First-principles data

Within DFT (r2SCAN), amorphous Al0.6Ga0.4O1.5 on monolayer MoS2 (remark: a learned potential made the glass; this method failed its lab check) is found to have a density ρ of the insulating film of 3.702 g cm⁻³ and an ion-clamped dielectric constant of the insulator of 2.876.
Within DFT (r2SCAN), the a-Al0.5Ga0.5O0.91N0.39–ML WS2 interface (remark: a learned potential made the glass; this method failed its lab check) is found to have a density ρ of the insulating film of 3.972 g cm⁻³ and an ion-clamped dielectric constant of the insulator of 3.515.
Within DFT (r2SCAN), the a-Zn0.6Hf0.4O1.4–GaN interface (remark: a learned potential made the glass) is found to have a density ρ of the insulating film of 7.384 g cm⁻³ and an ion-clamped dielectric constant of the insulator of 4.039.
the a-P0.9Ca0.1O2.35–GaN interface was studied in DFT (r2SCAN) (remark: a learned potential made the glass), where its density ρ of the insulating film equals 2.059 g cm⁻³ and its ion-clamped dielectric constant of the insulator equals 2.060.
Within DFT (r2SCAN), the a-SiTiO4–Si interface (remark: a learned potential made the glass; this method failed its lab check) is found to have a density ρ of the insulating film of 2.429 g cm⁻³ and an ion-clamped dielectric constant of the insulator of 2.849.
the a-Si0.7Ca0.3O1.03N0.44–GaN interface was studied in DFT (r2SCAN) (remark: a learned potential made the glass), where its density ρ of the insulating film equals 2.612 g cm⁻³ and its ion-clamped dielectric constant of the insulator equals 2.790.